{"formula": "FeCoNi intermetallic", "sg": "Imm2, orthorhombic", "xc": "MEAM (force field)", "unit cell volume [Å³]": 68.19, "number of formula units Z": 2, "volume per atom [Å³]": 11.37}
{"formula": "CaMgCd intermetallic", "sg": "Pnma, orthorhombic", "xc": "r2SCAN", "unit cell volume (Z = 4) [Å³]": 325.6}
{"formula": "NaCuO2", "sg": "P4/mmm", "xc": "SevenNet-l3i5 (machine-learned potential)", "unit cell volume (Z = 1) [Å³]": 46.47}
{"formula": "S₅Te₃V₂W₂", "sg": "Cm, monoclinic", "xc": "PBE+D3(BJ)", "cell volume V [Å³]": 463.5, "number of formula units Z": 2, "volume per atom [Å³]": 19.31}
{"formula": "titanium ruthenium oxide (TiRuO₃)", "sg": "R3c, rhombohedral", "xc": "PET-OMat-S (machine-learned potential)", "remark": "doubtful: it relaxed to a cell whose proportions differ from the given one's by over 8%", "volume of the conventional unit cell (hexagonal axes) [Å³]": 311.8, "number of formula units Z": 6}
{"formula": "In2SbAlP3As", "sg": "Pm", "xc": "PET-MAD-S 1.6 (machine-learned potential)", "unit cell volume [Å³]": 202.9, "number of formula units Z": 1}
{"formula": "CSi₆Sn", "sg": "Pm, monoclinic", "xc": "PBEsol", "cell volume (8 atoms) [Å³]": 146.6}
{"formula": "Cl₂HfO₅", "sg": "C2/m, monoclinic", "xc": "r2SCAN", "unit-cell volume [Å³]": 635.5, "number of atoms in the cell": 32}